{"formula": "In4AlP3N2", "sg": "Cm", "xc": "PBEsol", "unit cell volume [Å³]": 396.6, "number of atoms in the cell": 20}
{"formula": "tetragonal magnesium zinc oxide MgZnO2", "sg": "P4/mmm", "xc": "PBEsol+U", "unit cell volume [Å³]": 38.28, "number of formula units Z": 1, "volume per atom [Å³]": 9.571}
{"formula": "BaTi4Cu2", "sg": "P4/nmm", "xc": "r2SCAN", "unit cell volume [Å³]": 1236, "number of atoms in the cell": 56, "volume per atom [Å³]": 22.08}
{"formula": "orthorhombic intermetallic MnPt", "sg": "Imma", "xc": "r2SCAN", "unit cell volume [Å³]": 588.4, "number of atoms in the cell": 40}
{"formula": "Zr3Bi2", "sg": "R-3m", "xc": "PET-OMat-S (machine-learned potential)", "unit cell volume (hexagonal axes) [Å³]": 787.7, "number of formula units Z": 6}
{"formula": "trigonal magnesium hafnium chloride MgHfCl6", "sg": "P-31c", "xc": "r²SCAN+rVV10", "unit cell volume (16 atoms) [Å³]": 402.2}
{"formula": "zircon-type BNbO4", "xc": "r²SCAN+D4", "unit cell volume [Å³]": 211.9, "number of atoms in the cell": 24}
{"formula": "triclinic barium niobium vanadium oxide Ba3NbV2O9", "sg": "P1", "xc": "PBE+U", "unit cell volume (Z = 2) [Å³]": 420.3}
{"formula": "rhombohedral rubidium sodium niobium selenide RbNaNb2Se4", "sg": "R3m", "xc": "r²SCAN+rVV10", "unit cell volume (hexagonal axes) [Å³]": 524.6, "number of formula units Z": 3}
{"formula": "tetragonal Ag2GeLaSb", "sg": "P4/nmm", "xc": "PBEsol", "unit cell volume (10 atoms) [Å³]": 224.2}
{"formula": "monoclinic niobium cobalt indium sulfide Nb2CoInS2", "sg": "Pm", "xc": "PBE", "unit cell volume [Å³]": 99.88, "number of formula units Z": 1}
{"formula": "tetragonal Ge4HfV4W2Zr", "sg": "I4mm", "xc": "r2SCAN", "unit cell volume [Å³]": 369.9, "number of atoms in the cell": 24}
{"formula": "monoclinic lanthanum aluminum platinum germanide La4AlPt3Ge4", "sg": "C2", "xc": "HSE06", "unit cell volume [Å³]": 556.3, "number of formula units Z": 2}
{"formula": "orthorhombic intermetallic MnCuCoNi5", "sg": "Pmmm", "xc": "PBEsol", "unit cell volume [Å³]": 85.31, "number of formula units Z": 1, "volume per atom [Å³]": 10.66}
{"formula": "Ag2MoO4", "sg": "Fd-3m", "xc": "r2SCAN", "unit cell volume [Å³]": 803.6, "number of formula units Z": 8}
{"formula": "tetragonal intermetallic MoRuAl", "sg": "I4mm", "xc": "PET-MAD-S 1.6 (machine-learned potential)", "unit cell volume (6 atoms) [Å³]": 85.24}
{"formula": "cubic hafnium gold fluoride HfAuF6", "sg": "Fm-3m", "xc": "SOGGA", "unit cell volume [Å³]": 600.6, "number of atoms in the cell": 32}
{"formula": "orthorhombic intermetallic CrPt5", "sg": "Cmmm", "xc": "MACE-MPA-0 (machine-learned potential)", "unit cell volume [Å³]": 182.2, "number of formula units Z": 2, "volume per atom [Å³]": 15.19}
{"formula": "tetragonal barium gold germanide BaAu3Ge", "sg": "I4mm", "xc": "PBEsol", "unit cell volume [Å³]": 226.8, "number of atoms in the cell": 10}
{"formula": "tetragonal BeCu2Se4Si", "sg": "I-42m", "xc": "r2SCAN", "unit cell volume [Å³]": 315.4, "number of atoms in the cell": 16}
{"formula": "Sr8HgBi5", "sg": "I-4", "xc": "r²SCAN+rVV10", "unit cell volume [Å³]": 1033, "number of atoms in the cell": 28}
{"formula": "rhombohedral cadmium cobalt telluride CdCoTe2", "sg": "R3m", "xc": "MACE-MPA-0 (machine-learned potential)", "remark": "not the ground state", "unit cell volume (hexagonal axes) [Å³]": 361.9, "number of formula units Z": 3}
{"formula": "AgC", "sg": "P63/mmc", "xc": "r2SCAN", "unit cell volume [Å³]": 61.28, "number of atoms in the cell": 4, "volume per atom [Å³]": 15.32}
{"formula": "B2 IrSc", "sg": "Pm-3m", "xc": "LDA", "unit cell volume [Å³]": 31.57, "number of formula units Z": 1}